Simulation summary

Formula & Space group & Method & Remark & B/G & Longitudinal acoustic velocity [km s⁻¹] & Transverse acoustic velocity [km s⁻¹] & Debye velocity [km s⁻¹] & T$_{D}$ [K] & Glass limit of κ$_{lat}$ [W/m-K] \\
\hline
Co2CrTi3(PO4)6 & R3 & r2SCAN+U & - & 2.33 & 8.21 & 4.29 & 4.80 & 623 & 1.8 \\
tetragonal Mg$_{2}$SeS & I$\bar{4}$2d, No. 122 & r2SCAN & - & 2.82 & 5.44 & 2.67 & 3.00 & 308 & 0.71 \\
PtGe2 & P-1 & r2SCAN & metallic, and in good metals electrons carry most of the heat & 2.42 & 4.05 & 2.09 & 2.34 & 266 & 0.67 \\
monoclinic ZrHg$_{3}$Se$_{2}$Cl$_{6}$ & P2$_{1}$/c, No. 14 & r2SCAN+rVV10 & - & 2.38 & 2.64 & 1.37 & 1.53 & 152 & 0.33 \\
Ba9Ca3La4Fe8O30 & P1 & r2SCAN+U & - & 2.00 & 5.39 & 2.95 & 3.29 & 395 & 1.0 \\
Zr10GaSb6 & P-31m & r2SCAN & metallic, and in good metals electrons carry most of the heat & 1.93 & 5.13 & 2.84 & 3.16 & 337 & 0.77 \\
FeNi4Pt4 & I4/mmm & r2SCAN & metallic, and in good metals electrons carry most of the heat & 2.62 & 4.78 & 2.41 & 2.70 & 341 & 0.96 \\
tetragonal PtRu$_{2}$Zr$_{3}$ & P4/mmm, No. 123 & r2SCAN & metallic, and in good metals electrons carry most of the heat & 3.27 & 5.00 & 2.33 & 2.63 & 300 & 0.79 \\
tetragonal ZnRuW & P4/nmm, No. 129 & r2SCAN & metallic, and in good metals electrons carry most of the heat & 2.06 & 5.27 & 2.86 & 3.19 & 390 & 1.0 \\
orthorhombic CoCuF$_{7}$ & Imma, No. 74 & r2SCAN+U & - & 1.48 & 4.13 & 2.47 & 2.73 & 347 & 0.92 \\
monoclinic C$_{6}$H$_{21}$BN$_{3}$P & Cc, No. 9 & r2SCAN+rVV10 & - & 2.06 & 3.84 & 2.08 & 2.32 & 345 & 1.1 \\
AgZn5Ga4 & R-3m & r2SCAN & metallic, and in good metals electrons carry most of the heat & 3.64 & 3.77 & 1.69 & 1.91 & 225 & 0.63 \\
tetragonal Al$_{4}$Ga$_{3}$CuCa$_{2}$ & P$\bar{4}$m2, No. 115 & r2SCAN & metallic, and in good metals electrons carry most of the heat & 1.82 & 5.49 & 3.09 & 3.44 & 382 & 0.90 \\
trigonal Al$_{3}$PtNi$_{2}$ & P$\bar{3}$m1, No. 164 & r2SCAN & metallic, and in good metals electrons carry most of the heat & 3.04 & 5.58 & 2.67 & 3.00 & 383 & 1.1 \\
monoclinic C$_{9}$H$_{16}$O$_{5}$S & P2$_{1}$, No. 4 & r2SCAN+rVV10 & - & 1.89 & 4.08 & 2.27 & 2.53 & 372 & 1.2 \\
tetragonal Ga$_{2}$CuPdY & I$\bar{4}$m2, No. 119 & r2SCAN & metallic, and in good metals electrons carry most of the heat & 3.69 & 4.42 & 1.97 & 2.22 & 254 & 0.69 \\